When CsZn4As3 in P4/mmm is calculated with r2SCAN+SOC, the spin splitting ΔEVB is 0.00 meV, the k-linear spin-splitting coefficient of the valence band is 0.00 eV Å, the conduction-band spin splitting Δc is 0.00 meV and the linear spin-splitting coefficient of the conduction band is 0.00 eV Å.
When La2SnCl2 in P-3m1 is calculated with r2SCAN+SOC, the spin splitting ΔEVB is 0.00 meV, the k-linear spin-splitting coefficient of the valence band is 0.00 eV Å, the conduction-band spin splitting Δc is 0.00 meV and the linear spin-splitting coefficient of the conduction band is 0.00 eV Å.
We ran r2SCAN+SOC on Li2CeSe2S in Cmmm and found that its spin splitting ΔEVB is 0.00 meV, its k-linear spin-splitting coefficient of the valence band is 0.00 eV Å, its conduction-band spin splitting Δc is 0.00 meV and its linear spin-splitting coefficient of the conduction band is 0.00 eV Å.
When Rb2K2CdSb2 in R-3m is calculated with r2SCAN+SOC, the spin splitting ΔEVB is 0.00 meV, the k-linear spin-splitting coefficient of the valence band is 0.00 eV Å, the conduction-band spin splitting Δc is 0.00 meV and the linear spin-splitting coefficient of the conduction band is 0.00 eV Å.